Calculated properties

According to HSE06, the hafnium lead oxide HfPb5O8 [P-4b2] (dopants on mutually distant sites) has a computed largest energy gap near the Fermi level of 2.733 eV, a computed E_LUMO − E_HOMO of 2.733 eV and a pair interaction energy E_int (negative values indicate attraction) of -0.031 eV.